Zr2ZnIn in I4/mmm
functional: r2SCAN+SOC
cell volume: 161.5 Å³
number of atoms in the cell: 8

rhombohedral MoS2
functional: PET-MAD-S 1.6+D3(BJ) (machine-learned potential)
cell volume V (hexagonal axes, 9 atoms): 160.3 Å³
volume per atom: 17.81 Å³

Sb2SeS2 in P21
functional: r2SCAN+rVV10
unit-cell volume (10 atoms): 273.7 Å³
volume per atom: 27.37 Å³

Ta5As4 in I4/m
functional: PET-OMat-S (machine-learned potential)
unit cell volume: 337.5 Å³
number of formula units Z: 2
volume per atom: 18.75 Å³

LiAg2Al in Fm-3m
functional: r2SCAN meta-GGA
conventional cell volume: 248.3 Å³
number of atoms in the cell: 16

EuGe2-type BaSi2
functional: PET-OMAD-S (machine-learned potential)
cell volume V (Z = 1): 73.74 Å³
volume per atom: 24.58 Å³

In6GaAs6Sb in R3m
functional: r2SCAN meta-GGA
unit cell volume (hexagonal axes): 1202 Å³
number of atoms in the cell: 42
volume per atom: 28.63 Å³

ZrCrAl6 in P4/mmm
functional: r2SCAN meta-GGA
conventional cell volume (8 atoms): 128.6 Å³